DFT results

[EV93] monoclinic W2Si3 in C2/m: D(E) averaged from about 0.2 eV below to about 0.2 eV above EF = 0.450 states/eV per atom
[PBEsol] trigonal InGa5Bi6 in P3m1, -3% biaxial strain in the (0001) plane (remark: without LO-TO splitting): highest-frequency Γ mode without LO–TO splitting = 187 1/cm
[r²SCAN+rVV10] monoclinic La2SnBi6 in C2/m: dNN(Bi–Bi) = 3.01 angstrom, distance between the nearest lanthanum and tin atoms = 3.32 angstrom
[r2SCAN] cubic Mg2AuGa in Fm-3m: ΔEf = -0.36 eV per atom
[r²SCAN+U] hexagonal CsCrF4 in P-62m: avg. Bader vol. (Cs) = 33.7 Å³, avg. Bader vol. (Cr) = 7.5 Å³, avg. Bader vol. (F) = 14.8 Å³
[r²SCAN with HSE06 band edges] Pb5ZrTi4O15 in Cmm2, Pb vacancy, site 2a at 0 0 0, in the growth that favours it most: defect formation energy with EF halfway between the VBM and CBM = 0.36 eV
[r²SCAN + SOC] MnRhSb in F-43m: orbital moment μL of Mn for spins parallel to the a axis = 0.015 μ_B, orbital moment μL of Rh for spins parallel to the a axis = 0.028 μ_B
[LDA] rhombohedral Ge2O3 in R-3, 2D sheet, 1 layer: surface ionisation energy = 6.10 eV
[r2SCAN] tetragonal Mo2N in I41/amd (remark: without LO-TO splitting): highest-frequency Γ mode without LO–TO splitting = 629 1/cm
[r²SCAN+U] Ba2FeRuO6 in Fm-3m: per-atom electron population of the occupied O(2p) states = 5.1, occupied O 2p band center relative to the valence band maximum = -2.63 eV
[r²SCAN+rVV10] HfWO5 in P-1: theoretical VBM–CBM gap = 2.42 eV
[r2SCAN] Hf2ZnAl in Amm2: color coordinate L* = 73, CIELAB red-green coordinate a* = 0.00, yellowness (b*) = 8, C* value in CIELAB color space = 8